formula, symmetry, theory, result
K9Sb3H5F, P4mm, r2SCAN+rVV10, volume of the conventional unit cell 465.3 Å³; number of formula units Z 1; volume per atom 25.85 Å³
In3GaAlAs5, Cm, PBE0, unit cell volume (20 atoms) 520.7 Å³; volume per atom 26.04 Å³
W2MoS3Se3, "Cm, No. 8", PET-OMAD-S+D3(BJ) (machine-learned potential), cell volume V 317.9 Å³; number of atoms in the cell 18; volume per atom 17.66 Å³
ZrGe2O6, "C222, No. 21", MACE-MPA-0 (machine-learned potential), volume of the conventional unit cell (Z = 2) 358.1 Å³
La3InO6, R3, r2SCAN, "unit cell volume (hexagonal axes, Z = 3) 484.2 Å³; volume per atom 16.14 Å³"
ScAlN2, "P3m1, No. 156", PBE, unit cell volume 50.24 Å³; number of formula units Z 1
Pd4Al3Pb, "R3, No. 146", PBE, unit cell volume (hexagonal axes) 394.1 Å³; number of formula units Z 3
Ba3Ca5Mg2NiPt, Imm2, r2SCAN, unit-cell volume (Z = 4) 1660 Å³; volume per atom 34.59 Å³